Calculated properties

1. SnO₂(110) (P4₂/mnm)/CdO(100) (Fm3̄m) junction: r2SCAN+rVV10 with HSE06 band edges hole barrier from the film into the substrate -0.03 eV, electron barrier from the substrate into the film 1.95 eV
2. Ga₂AsP(112) (P4̄m2) [zincblende (110)]/CaSO₄(001) (Cmcm) junction: r2SCAN+rVV10 with HSE06 band edges hole barrier from the film into the substrate 3.29 eV, electron barrier from the substrate into the film -3.17 eV
3. Mg₂GeO₄(110) (Fd3̄m)/SrS₂(112) (I4/mcm) junction: r2SCAN+rVV10 with HSE06 band edges hole barrier from the film into the substrate -3.23 eV, electron barrier from the substrate into the film -0.360 eV
4. Lu₂O₃(110) (Ia3̄)/Rb₂PtCl₆(110) (Fm3̄m) junction: r2SCAN+rVV10 with HSE06 band edges hole barrier from the film into the substrate 1.57 eV, electron barrier from the substrate into the film 4.27 eV